With r2SCAN, we obtain for Ca6HfO8 (space group Fm-3m) (at 600 K) a frequency below which heat is carried in 100 nm grains (50%) of 87 cm-1 and a frequency below which heat is carried in 100 nm grains (90%) of 260 cm-1.

With r2SCAN, we obtain for the As_Si–N_Si center in c-Si a binding energy (positive if they attract) (As_Si(+1) + N_Si(-1) → As_Si–N_Si(0)) of 1.53 eV.

Calculations on TaSi2 (space group I4/mmm, no. 139) with r2SCAN yield a density of 9.035 g/cm³, a mean distance to the nearest neighbour of 2.675 Å, a lattice constant a of 3.269 Å, a lattice constant c of 8.155 Å and a mean distance from Ta to its 10 nearest neighbours of 2.692 Å. Experimentally, TaSi2 (P6222) has a density of 9.14 g/cm³ (given as specific gravity).

Calculations on Ba2NbWN5 (space group Cmc21) with r2SCAN yield a shear modulus of 36.4 GPa, a Young's modulus of 96.2 GPa, a Poisson ratio of 0.32, a density of 6.81 g/cm³, a hydrostatic bulk modulus of 88.0 GPa and a universal anisotropy index of 2.0.

With HSE06, we obtain for NaBa2AlO4 (space group P213) a calculated least direct gap of 4.35 eV, a density of 4.68 g/cm³ and an energy above competing phases of 36 meV/atom.

Calculations on AlGaPt6 (space group P4/mmm, no. 123) with r2SCAN yield a permittivity at 633 nm (ε1) of 12 and a permittivity at 633 nm (ε2) of 37.

With r2SCAN+rVV10, we obtain for Bi2Au5Sb2 (space group C2/m, no. 12) a quadrupole coupling size (Sb) of 169 MHz and a highest NQR line (Sb) of 50.1 MHz.

With PET-MAD-S 1.6 (machine-learned potential), we obtain for Sn3Ta5 (space group I4/mcm, no. 140) a formation energy of -0.01 eV per atom.